First-principles data

thallium tantalum telluride Tl3TaTe4 [I-43m]
functional: r2SCAN+rVV10
rigidity modulus: 8 GPa
tensile modulus: 20 GPa

platinum tin germanide Pt3Sn2Ge2 [C2/m]
functional: DFT-r2SCAN
C46: 25.1 GPa

AlSb(110) deposited on CsS(101)
functional: r2SCAN+rVV10 with HSE06 band edges
ΔEv (AlSb relative to CsS): 0.668 eV
ΔEc (AlSb relative to CsS): -0.481 eV

F6GeSn [Fm-3m]
functional: DFT-r2SCAN
band gap pressure coefficient: -88.0 meV/GPa
calculated band gap volume deformation potential: 5.14 eV
calculated direct-gap volume deformation potential aV: 5.04 eV
modulus of hydrostatic compression: 58.4 GPa